First-principles data

CuAl6 (R-3) / WC / cell volume V (hexagonal axes, Z = 3) 324.6 Å³
Mg4AgAl3 (P4/mmm) / DFT (PBEsol) / volume of the unit cell (8 atoms) 149.2 Å³ / volume per atom 18.64 Å³
YPtIn (P-62m) / DFT (r2SCAN) / unit cell volume 195.4 Å³ / number of atoms in the cell 9 / volume per atom 21.71 Å³
beta-Sn3N4 (P63/m) / DFT (PBEsol) / volume of the conventional unit cell (14 atoms) 233.6 Å³
ordered MgSe0.5S0.5 (Fmm2) / HSEsol / cell volume V 964.9 Å³ / number of atoms in the cell 32
LaAg3F12 (R-3) / DFT (r2SCAN) / conventional cell volume (hexagonal axes, 48 atoms) 687.8 Å³ / volume per atom 14.33 Å³
TaW7 (Immm) / hybrid DFT (HSE06) / unit cell volume (Z = 2) 256.7 Å³
Hg3In2S6 (R3) / r²SCAN+rVV10 / unit cell volume (hexagonal axes) 848.1 Å³ / number of formula units Z 3